{"formula": "Ac3AgHfS7", "sg": "P6_3", "xc": "HSE06", "unit cell volume [Å³]": 616.8, "number of formula units Z": 2, "volume per atom [Å³]": 25.70}
{"formula": "α-Br3Sb", "xc": "r2SCAN+D3", "volume of the unit cell [Å³]": 548.0, "number of formula units Z": 4}
{"formula": "Hf2InMg", "sg": "P4/mmm", "xc": "PET-OMAD-S (machine-learned potential)", "unit cell volume (Z = 1) [Å³]": 82.78}
{"formula": "Ga4PdRu3", "sg": "P4/mmm", "xc": "r2SCAN", "conventional cell volume [Å³]": 109.8, "number of formula units Z": 1, "volume per atom [Å³]": 13.72}
{"formula": "Cd3SSe2", "sg": "P3m1", "xc": "HSE06", "conventional cell volume (Z = 2) [Å³]": 334.2}
{"formula": "CaN", "sg": "C2/m", "xc": "r2SCAN", "unit cell volume [Å³]": 280.8, "number of formula units Z": 8}
{"formula": "MoTa5", "sg": "P4/mmm", "xc": "EAM (force field)", "unit cell volume [Å³]": 105.3, "number of formula units Z": 1, "volume per atom [Å³]": 17.55}
{"formula": "Cu6Eu2Si5", "sg": "I4/mmm", "xc": "PBE+U", "volume of the conventional unit cell [Å³]": 426.7, "number of atoms in the cell": 26, "volume per atom [Å³]": 16.41}
{"formula": "Hf3SnO8", "sg": "P2", "xc": "r2SCAN", "cell volume [Å³]": 145.9, "number of formula units Z": 1}
{"formula": "NiO", "sg": "P42/mmc", "xc": "PBE", "unit-cell volume (Z = 2) [Å³]": 40.28}
{"formula": "InGa5B2As8", "sg": "R3m", "xc": "GFN1-xTB (tight binding)", "cell volume V (hexagonal axes) [Å³]": 1024, "number of formula units Z": 3}
{"formula": "Co2CuSc3", "sg": "P4/mmm", "xc": "r2SCAN", "unit-cell volume (Z = 1) [Å³]": 96.54}
{"formula": "Mg7O8Zn", "sg": "Cmmm", "xc": "PET-OMAD-S+D3(BJ) (machine-learned potential)", "cell volume [Å³]": 294.1, "number of formula units Z": 2, "volume per atom [Å³]": 9.189}
{"formula": "Li2AlGaO4", "sg": "Pc", "xc": "PBEsol", "cell volume [Å³]": 167.1, "number of formula units Z": 2, "volume per atom [Å³]": 10.45}
{"formula": "NaCl-type TeYb", "xc": "r2SCAN", "cell volume (Z = 4) [Å³]": 247.1}
{"formula": "Ir2Ti3V3", "sg": "Pmm2", "xc": "r2SCAN", "unit-cell volume (8 atoms) [Å³]": 115.8}